Ra2ScUO6 (Fm-3m) | r²SCAN+U | mean Bader charge (Ra) 1.61 e | mean Bader charge (Sc) 2.11 e | mean Bader charge (U) 2.74 e | mean Bader charge (O) -1.34 e
SrRu₂GeP (I4mm) | PBEsol | elastic constant C33 100.3 GPa | elastic constant C44 68.40 GPa | Drude plasma energy (mean over directions) 3.918 eV | Drude plasma energy (in the basal plane) 3.513 eV | Drude plasma energy (along c) 4.623 eV | resistivity times mean free path, ρλ (mean over directions) 16.34 10⁻¹⁶ Ω m²
Ti₃Si₄C₇ (R3m), +2% biaxial strain in the (10-10) plane | r2SCAN | energy relative to the unstrained cell 12.15 meV/atom | mean in-plane stress, positive in tension 8.245 GPa
CeZr₆Sn₁₆TcO₄₈ (C2/m), (010) surface | r2SCAN | surface energy 1.84 J/m²
elpasolite Cs2NaLuBr6 (Fm-3m) | PET-MAD-S 1.6+D3(BJ) (machine-learned potential) | longitudinal speed of sound in a polycrystal 2.726 km/s | transverse speed of sound in a polycrystal 1.564 km/s | elastic Debye temperature 159.1 K
La₃Mg₃Al₈ (Immm) | r2SCAN | colour CIELAB (L*) 82 | colour CIELAB (a*) 0.00 | colour CIELAB (b*) -2 | colour CIELAB (C*) 2
MgSnP₂O₈ (C2/m), -1.5% biaxial strain in the (100) plane | PBEsol | energy relative to the unstrained cell 3.536 meV/atom | mean in-plane stress, positive in tension -3.384 GPa
Zn₂Cr₃O₈ (P1̄) | r²SCAN+U | bulk modulus 161 GPa
InTaO₄ (C2/m), hole-type charge carriers | r²SCAN + spin-orbit coupling | highest power factor over relaxation time (300 K) 11 ×10¹⁰ W/(m K² s) | highest power factor over relaxation time (600 K) 22 ×10¹⁰ W/(m K² s) | highest power factor over relaxation time (900 K) 30 ×10¹⁰ W/(m K² s)
CaRuO₃ (P6₃22) | HSE06 | sizes of the largest moments within atomic spheres (Ru) 0.98 μB
SrIrAs (I4₁md) | r2SCAN | resistivity times mean free path along worst axis 50.4 ×10⁻¹⁶ Ω m²
CeU3O8 (Cmmm) | r²SCAN+U | plasma frequency 0.27 eV | rms Fermi velocity 0.85 ×10⁵ m/s | resistivity times mean free path 619 ×10⁻¹⁶ Ω m² | lowest plasma frequency 0.18 eV | highest plasma frequency 0.39 eV | resistivity times mean free path along best axis 306 ×10⁻¹⁶ Ω m²